Calculated properties

DFT (r2SCAN) predicts that Ba2YScO5 [Cmc21] has an average QTAIM charge of Ba of 1.52 e, an average QTAIM charge of Y of 2.17 e, an average QTAIM charge of Sc of 2.01 e and an average QTAIM charge of O of -1.44 e.
DFT (r2SCAN) predicts that Sr2Pd3Ge5 [Ibam] has an average QTAIM charge of Sr of 1.39 e, an average QTAIM charge of Pd of -0.69 e and an average QTAIM charge of Ge of -0.14 e.
DFT (r2SCAN) predicts that K3Lu(BO3)2 [Pnnm] has an average QTAIM charge of K of 0.84 e, an average QTAIM charge of Lu of 2.26 e, an average QTAIM charge of B of 2.39 e and an average QTAIM charge of O of -1.60 e.
DFT (r2SCAN) gives RhPtP [F-43m] an average QTAIM charge of Rh of 0.07 e, an average QTAIM charge of Pt of -0.28 e and an average QTAIM charge of P of 0.21 e.
DFT (r2SCAN) gives Mg2HfPd2 [Cmmm] an average QTAIM charge of Mg of 1.09 e, an average QTAIM charge of Hf of 1.71 e and an average QTAIM charge of Pd of -1.95 e.
r2SCAN+rVV10 predicts that Na4LiBr5 [R-3m] has an average QTAIM charge of Na of 0.87 e, an average QTAIM charge of Li of 0.92 e and an average QTAIM charge of Br of -0.88 e.
r2SCAN+rVV10 predicts that C13H15NO2 [P-1] has an average QTAIM charge of C of 0.11 e, an average QTAIM charge of H of 0.08 e, an average QTAIM charge of O of -0.98 e and an average QTAIM charge of N of -0.69 e.
DFT (r2SCAN) predicts that Ti3NbIn2N2 [P3m1] has an average QTAIM charge of Ti of 1.42 e, an average QTAIM charge of Nb of 1.03 e, an average QTAIM charge of In of -0.76 e and an average QTAIM charge of N of -1.89 e.
DFT (r2SCAN) predicts that Ba3Pd2Ag4 [C2/m] has an average QTAIM charge of Ba of 1.29 e, an average QTAIM charge of Pd of -0.88 e and an average QTAIM charge of Ag of -0.53 e.
r2SCAN+rVV10 gives BaPaS3 [Pnma] an average QTAIM charge of Ba of 1.53 e, an average QTAIM charge of Pa of 2.24 e and an average QTAIM charge of S of -1.25 e.
r2SCAN+rVV10 gives La6BiSe5 [C2/m] an average QTAIM charge of La of 1.54 e, an average QTAIM charge of Bi of -1.63 e and an average QTAIM charge of Se of -1.52 e.
DFT (r2SCAN) gives In8Sn2Bi [C2/m] an average QTAIM charge of In of 0.08 e, an average QTAIM charge of Sn of -0.16 e and an average QTAIM charge of Bi of -0.35 e.
DFT (r2SCAN) gives Zr6AgBi2 [P-62m] an average QTAIM charge of Zr of 0.93 e, an average QTAIM charge of Ag of -2.12 e and an average QTAIM charge of Bi of -1.73 e.
DFT (r2SCAN) gives SrAu2InGa [I-4m2] an average QTAIM charge of Sr of 1.46 e, an average QTAIM charge of Au of -1.09 e, an average QTAIM charge of In of 0.46 e and an average QTAIM charge of Ga of 0.26 e.
DFT (r2SCAN) predicts that Y3CSe2 [Immm] has an average QTAIM charge of Y of 1.78 e, an average QTAIM charge of C of -2.35 e and an average QTAIM charge of Se of -1.50 e.
DFT (r2SCAN) gives RhPdBi [P4/nmm] an average QTAIM charge of Rh of -0.28 e, an average QTAIM charge of Pd of -0.24 e and an average QTAIM charge of Bi of 0.52 e.